formula & symmetry & functional & remark & result \\
\hline
Ba$_2$CrTaO$_6$ & No. 225 & SevenNet-l3i5 (machine-learned potential) & not the ground state & unit-cell volume 542.5 Å³; number of atoms in the cell 40 \\
CoGa4Al & I4/mcm & r2SCAN & - & unit-cell volume 368.2 Å³; number of atoms in the cell 24 \\
CsAu$_3$O$_2$ & No. 164 & PBEsol & - & unit-cell volume 152.4 Å³; number of formula units Z 1 \\
ordered In$_{0.5}$Al$_{0.5}$As$_{0.5}$Sb$_{0.5}$ & No. 160 & r2SCAN+D3(BJ) & - & unit-cell volume (hexagonal axes, 12 atoms) 340.1 Å³; volume per atom 28.34 Å³ \\
ScAuS$_2$ & No. 156 & PET-MAD-S 1.6 (machine-learned potential) & - & unit-cell volume (4 atoms) 82.29 Å³ \\
InMo & Pm-3m & PBE & - & unit-cell volume (2 atoms) 36.44 Å³ \\
HfZr5C6 & C2/m & r2SCAN & - & unit-cell volume 311.5 Å³; number of formula units Z 2 \\
In$_4$GaN$_4$As & No. 119 & SCAN & - & unit-cell volume 333.2 Å³; number of formula units Z 2 \\
Hf$_2$NbC$_3$ & No. 71 & PBEsol & - & unit-cell volume (12 atoms) 141.1 Å³; volume per atom 11.76 Å³ \\
TaPd2Cu & P4/mmm & r2SCAN & - & unit-cell volume (4 atoms) 58.94 Å³ \\
Sr$_3$PdGa$_2$ & No. 62 & r2SCAN & - & unit-cell volume 741.1 Å³; number of formula units Z 4 \\
SbPSeS$_2$ & No. 14 & r2SCAN+D4 & - & unit-cell volume 512.2 Å³; number of atoms in the cell 20 \\
La$_6$Sn$_3$O$_2$ & No. 139 & MACE-MPA-0 (machine-learned potential) & - & unit-cell volume (Z = 2) 644.9 Å³; volume per atom 29.31 Å³ \\
ordered Zn$_{0.5}$Cd$_{0.5}$O & No. 123 & PBEsol+D4 & - & unit-cell volume 45.32 Å³; number of atoms in the cell 4 \\
ordered Ge$_{0.5}$Si$_{0.5}$O$_2$ & No. 109 & PBEsol & - & unit-cell volume (24 atoms) 207.1 Å³ \\
WMoIrCoCu$_4$ & No. 38 & PET-OMat-S (machine-learned potential) & - & unit-cell volume (16 atoms) 211.1 Å³; volume per atom 13.19 Å³ \\